{"compound": "B4TeO8", "space_group": "C2/c, monoclinic", "method": "DFT-r2SCAN", "B root mean square displacement (1D RMSD) at 298 K [Å]": 0.061, "Te root mean square displacement (1D RMSD) at 298 K [Å]": 0.069, "O root mean square displacement (1D RMSD) at 298 K [Å]": 0.066}
{"compound": "Ag2BeSiS4", "space_group": "I-4, tetragonal", "system": "beryllium on the silicon site (BeSi), optimal growth conditions for forming the defect", "method": "r2SCAN with HSE06 band edges", "remark": "further charges may be stable", "energy of formation for net charge 0 with the electron chemical potential at the VBM [eV]": 2.02, "energy of formation for net charge -1 with the electron chemical potential at the VBM [eV]": 2.52, "energy of formation for net charge -2 with the electron chemical potential at the VBM [eV]": 3.84}
{"compound": "AlGa2PAs2", "space_group": "I-4m2, tetragonal", "method": "DFT-r2SCAN", "computed min. direct gap [eV]": 1.830}
{"compound": "C20H18N2O8", "space_group": "P-1, triclinic", "method": "DFT-r2SCAN", "r2SCAN band gap without spin-orbit coupling [eV]": 2.36}
{"compound": "PbMgZn2Se2Te2", "space_group": "Cm, monoclinic", "system": "same cell size and shape as PbZn2CdSe2Te2", "method": "DFT-PBEsol", "lowest zone-center optical phonon frequency (negative if imaginary) [cm⁻¹]": 40.35}
{"compound": "CaAg5Al2", "space_group": "Immm, orthorhombic", "method": "DFT-r2SCAN", "elastic constant C11 [GPa]": 73.8, "elastic constant C12 [GPa]": 64.0, "elastic constant C13 [GPa]": 58.9, "elastic constant C22 [GPa]": 129, "elastic constant C23 [GPa]": 61.6, "elastic constant C33 [GPa]": 103}
{"compound": "MgNiTi2O6", "space_group": "R3, rhombohedral", "method": "r2SCAN+U", "shear modulus G [GPa]": 94, "modulus of elasticity [GPa]": 242}
{"compound": "Y10FeAl3", "space_group": "P63/mmc", "method": "DFT-r2SCAN", "mean Y Bader volume [Å3]": 23.2, "mean Fe Bader volume [Å3]": 34.2, "mean Al Bader volume [Å3]": 36.2}
{"compound": "Ag2CdGeSSe3", "space_group": "P1, triclinic", "method": "PET-OMAD-S (machine-learned potential)", "formation enthalpy [eV atom⁻¹]": -0.28}
{"compound": "Y2C electride", "space_group": "R-3m", "method": "DFT-PBEsol", "remark": "without LO-TO splitting", "maximum zone-center phonon frequency (no LO-TO splitting) [cm⁻¹]": 396}
{"compound": "Li4(BH4)(NH2)3", "space_group": "I213, cubic", "method": "DFT-r2SCAN", "max. EO coefficient r_ij [pm/V]": 0.12, "maximum n³r [pm/V]": 0.50, "maximum n³r/ε with ε along the applied field [pm/V]": 0.09, "RI": 1.593}
{"compound": "Sr3Ir4Ga4", "space_group": "I-43m, cubic", "method": "DFT-r2SCAN", "Drude plasma energy [eV]": 2.3, "Fermi velocity v_F (rms) [×10⁶ m/s]": 0.32, "Allen–Dynes logarithmically averaged phonon energy [meV]": 11, "ħω̄_2 [meV]": 14, "λ⟨(ħω)²⟩ [meV²]": 69, "energy below which phonons contribute 50% of the EPC constant λ [meV]": 12}